Computed values

Q: What does MACE-MPA-0 (machine-learned potential) give for Ir₂PtRuSi₄ in Pm, monoclinic?
A: The unit cell volume (8 atoms) is 116.4 Å³.

Task: estimate the MACE-MPA-0 (machine-learned potential) result for ScBi₂FeO₆ in R3̄, rhombohedral.
Answer: unit cell volume (hexagonal axes) 409.8 Å³ and number of formula units Z 3